Within r²SCAN with spin–orbit coupling, p-type conduction in Na₂HPO₃ in P2₁/c, #14 (remark: The holes are so heavy that they may hop rather than move in bands, which the calculation assumes) is found to have a maximum S²σ/τ at 300 K of 4.5 ×10¹⁰ W/(m K² s), a maximum S²σ/τ at 600 K of 5.1 ×10¹⁰ W/(m K² s) and a maximum S²σ/τ at 900 K of 5.0 ×10¹⁰ W/(m K² s).
the TaCoTe₄ bilayer was studied in r²SCAN+rVV10 (remark: this method failed a lab check: work of separation), where its work of separation equals 0.357 J m⁻².
The (121̄) facet of TaAgCa₂O₆ in P2₁/m, #11 was studied in DFT-r2SCAN, where its surface energy σ equals 1.04 J m⁻².
The (011) surface of C8H16Mn3N6O16 in P-1 (ending in H over H, OH, OH, OH, ONH, CO and C3H, from the bulk band edges) was studied in r²SCAN+U+rVV10, where its CBM depth below vacuum equals 2.69 eV.
Mg2B24C in P-4n2 was studied in DFT-r2SCAN, where its B–C nearest-neighbor distance equals 1.67 angstrom, its smallest boron–boron separation d_min equals 1.68 angstrom and its Mg–B nearest-neighbor distance equals 2.12 angstrom.
NbLa₅N₆ in C2/m, #12 was studied in DFT-r2SCAN (remark: metallic, and in good metals electrons carry most of the heat), where its bulk/shear modulus ratio equals 1.89, its longitudinal sound velocity equals 5.83 km s⁻¹, its S-wave velocity VS equals 3.25 km s⁻¹, its Debye-averaged speed of sound equals 3.62 km s⁻¹, its Debye temperature θD equals 423 K and its κL,min equals 1.1 W m⁻¹ K⁻¹.
Zr2Ni3AuAl2 in P3m1 was studied in DFT-r2SCAN, where its unscreened free-carrier plasma energy ħω_p equals 3.35 eV, its lowest unscreened intraband plasma energy over electric-field directions equals 1.71 eV, its first (lowest) plasmon energy equals 15.04 eV, its solar absorptance αs (opaque) equals 49 %, its visible light transmittance of a 10 nm film equals 23 % and its hyperbolic spectral bandwidth Δ(ħω) equals 0.00 eV.
The C_As defect in AlAs was studied in DFT-HSE06, where its total magnetization for charge state q = -1 equals 0 Bohr magnetons.